First-principles data

Q: What does r²SCAN+rVV10 give for NaH2AsO4·H2O (space group #11)?
A: The unit cell volume (Z = 2) is 220.7 Å³.

Q: What does MACE-MPA-0 (machine-learned potential) give for beta-tin Ge (space group I41/amd)?
A: The unit cell volume (4 atoms) is 78.51 Å³ and the volume per atom is 19.63 Å³.

Q: What does DFT (r2SCAN) give for chalcopyrite AlGaP2?
A: The unit cell volume is 326.7 Å³ and the number of atoms in the cell is 16.

Task: estimate the PET-OMAD-S (machine-learned potential) result for CuBa4NaC2O10 (space group #121).
Answer: unit cell volume 517.8 Å³, number of atoms in the cell 36 and volume per atom 14.38 Å³

Task: estimate the PET-MAD-S 1.6 (machine-learned potential) result for SnNb2 (space group #139).
Answer: unit cell volume 116.2 Å³ and number of atoms in the cell 6

Task: estimate the hybrid DFT (HSE06) result for AlIn4AgSe8 (space group #111).
Answer: unit cell volume 403.2 Å³ and number of atoms in the cell 14

Q: What does DFT-PBEsol give for SnHfS4 (space group #74)?
A: The unit cell volume is 548.7 Å³, the number of formula units Z is 4 and the volume per atom is 22.86 Å³.

Task: estimate the DFT (r2SCAN) result for SnZn2Ba2Ge (space group #187).
Answer: unit cell volume 178.4 Å³ and number of atoms in the cell 6

Q: What does DFT-PBEsol give for Ir4Ru2CrTi (space group #123)?
A: The unit cell volume is 108.8 Å³ and the number of formula units Z is 1.

Task: estimate the DFT (r2SCAN) result for TaWGe2Si2 (space group #22).
Answer: unit cell volume 360.2 Å³ and number of formula units Z 4

Task: estimate the DFT (r2SCAN) result for chalcopyrite BeSiAs2 (space group #122).
Answer: unit cell volume 303.4 Å³ and number of formula units Z 4

Q: What does MACE-MPA-0 (machine-learned potential) give for NbCsRb2O4 (space group #42)?
A: The unit cell volume is 826.0 Å³, the number of formula units Z is 4 and the volume per atom is 25.81 Å³.

Task: estimate the MACE-MPA-0 (machine-learned potential) result for Ag3Ni (space group #123).
Answer: unit cell volume (4 atoms) 64.86 Å³ and volume per atom 16.22 Å³

Task: estimate the vdW-DF-cx result for AlInZr2 (space group #123).
Answer: unit cell volume 81.09 Å³ and number of formula units Z 1

Task: estimate the r²SCAN+D3(BJ) result for LuYbO2Cl2 (space group #10).
Answer: unit cell volume 216.9 Å³, number of atoms in the cell 12 and volume per atom 18.08 Å³

Task: estimate the EAM (force field) result for MoCo (space group Pm-3m).
Answer: unit cell volume 27.40 Å³, number of atoms in the cell 2 and volume per atom 13.70 Å³

Q: What does DFT-PBEsol give for Sc4GeO8 (space group #12)?
A: The unit cell volume is 307.8 Å³, the number of formula units Z is 2 and the volume per atom is 11.84 Å³.

Q: What does r²SCAN+rVV10 give for ReZrSe4 (space group #12)?
A: The unit cell volume is 543.7 Å³ and the number of atoms in the cell is 24.

Q: What does rev-vdW-DF2 give for α-SnO (space group P4/nmm)?
A: The unit cell volume is 71.65 Å³ and the number of atoms in the cell is 4.

Q: What does DFT-PBEsol give for CsGdCdSe3 (space group Cmcm)?
A: The unit cell volume (Z = 4) is 743.3 Å³ and the volume per atom is 30.97 Å³.

Task: estimate the DFT-PBE result for SrCuF4 (space group R-3).
Answer: unit cell volume (hexagonal axes, 54 atoms) 916.9 Å³ and volume per atom 16.98 Å³

Task: estimate the DFT-PBEsol result for pyrite-type Bi2Pt (space group #205).
Answer: unit cell volume (Z = 4) 303.8 Å³

Q: What does r²SCAN+SOC give for ZnZr5 (space group #123)?
A: The unit cell volume is 130.9 Å³ and the number of atoms in the cell is 6.

Task: estimate the DFT (r2SCAN) result for WMoB (space group Fmmm).
Answer: unit cell volume (Z = 8) 292.8 Å³ and volume per atom 12.20 Å³

Q: What does SevenNet-0 (machine-learned potential) give for BiAuCa (space group #194)?
A: The unit cell volume (Z = 2) is 168.8 Å³.

Q: What does DFT-PBEsol give for CaCN2 (space group #166)?
A: The unit cell volume (hexagonal axes, Z = 3) is 171.7 Å³.

Task: estimate the DFT (r2SCAN) result for Fe9S8 (space group #225).
Answer: unit cell volume (68 atoms) 1153 Å³ and volume per atom 16.96 Å³

Q: What does DFT (r2SCAN) give for TiV2Ga (space group Cmcm)?
A: The unit cell volume (Z = 4) is 236.5 Å³.

Q: What does DFT-PBEsol give for Co2Si (space group #189)?
A: The unit cell volume (Z = 3) is 97.91 Å³ and the volume per atom is 10.88 Å³.

Task: estimate the DFT-PBEsol result for Al2MgSi10O24 (space group #1).
Answer: unit cell volume (Z = 1) 676.4 Å³

Task: estimate the DFT-PBEsol result for RuCuZn (space group P4/nmm).
Answer: unit cell volume 76.32 Å³, number of atoms in the cell 6 and volume per atom 12.72 Å³

Task: estimate the DFT-PBEsol result for NiCoFe (space group #107).
Answer: unit cell volume (6 atoms) 64.02 Å³